Simulation summary

1. hexagonal Lu5Sb3S (space group P63/mcm): PET-OMAD-S (machine-learned potential) cell volume 413.2 Å³, number of atoms in the cell 18, volume per atom 22.96 Å³
2. Cs2MgI4 (space group I4/mmm): HSE06 hybrid DFT unit cell volume (14 atoms) 659.2 Å³, volume per atom 47.09 Å³
3. tetragonal Co2Ni9Pd (space group P4/mmm): r2SCAN meta-GGA unit cell volume 131.9 Å³, number of atoms in the cell 12
4. orthorhombic YNiAl2 (space group Cmcm): revPBE+D3 volume of the conventional unit cell 271.8 Å³, number of atoms in the cell 16
5. rhombohedral Y4Co3TiO14 (space group R-3m): r2SCAN+U unit cell volume (hexagonal axes, Z = 3) 727.3 Å³, volume per atom 11.02 Å³
6. Ru3RhAl8 (space group Immm): BEEF-vdW conventional cell volume (24 atoms) 338.7 Å³, volume per atom 14.11 Å³
7. trigonal Pb3Si5 (space group P3m1): DFT-LDA volume of the unit cell (8 atoms) 200.1 Å³, volume per atom 25.01 Å³
8. orthorhombic NiPdSe2 (space group Pnnm): DFT (PBEsol) cell volume V 132.0 Å³, number of atoms in the cell 8
9. tetragonal NaPb3 (space group P4/mmm): DFT (PBEsol) conventional cell volume (Z = 1) 113.9 Å³
10. SnAsPS (space group Pmn21): r2SCAN+rVV10 volume of the unit cell 184.3 Å³, number of formula units Z 2
11. AlRh6Si4 (space group P-6m2): SOGGA unit cell volume (11 atoms) 149.9 Å³, volume per atom 13.62 Å³
12. monoclinic Ir2P3N (space group P21): N12 unit cell volume (12 atoms) 162.0 Å³
13. A15 Cr3Ir: vdW-DF3-opt2 unit cell volume 99.12 Å³, number of formula units Z 2, volume per atom 12.39 Å³
14. Zn2H2(BF4)F (space group Cm): r2SCAN meta-GGA unit cell volume 240.4 Å³, number of formula units Z 2
15. tetragonal ScInN2 (space group P4/mmm): MACE-MPA-0+D3(BJ) (machine-learned potential) unit cell volume 47.81 Å³, number of formula units Z 1
16. rhombohedral NbMnCo3Si (space group R3m): r2SCAN meta-GGA unit cell volume (hexagonal axes, 18 atoms) 222.3 Å³
17. ZnTiCS (space group R3m): r2SCAN meta-GGA volume of the conventional unit cell (hexagonal axes) 198.4 Å³, number of atoms in the cell 12
18. rhombohedral cadmium tin diarsenide (space group R3m): DFT-LDA volume of the unit cell (hexagonal axes) 329.0 Å³, number of formula units Z 3
19. tetragonal TaTiC2 (space group P4/mmm): DFT (PBEsol) cell volume (Z = 1) 41.93 Å³
20. tetragonal LiLa2AuO2S2 (space group P-4m2): TM conventional cell volume (8 atoms) 141.0 Å³
21. hexagonal barium silicide (space group P6/mmm): r2SCAN meta-GGA unit cell volume 75.13 Å³, number of formula units Z 1
22. cubic silver metaantimonate (space group Fd-3m): optB88-vdW conventional cell volume (80 atoms) 1122 Å³
23. orthorhombic K4Au2PBi (space group Amm2): MACE-MPA-0 (machine-learned potential) (remark: doubtful: it relaxed to a cell whose proportions differ from the given one's by over 8%) conventional cell volume 534.4 Å³, number of atoms in the cell 16
24. orthorhombic B2Al2P3As (space group Amm2): DFT (PBEsol) conventional cell volume 260.2 Å³, number of atoms in the cell 16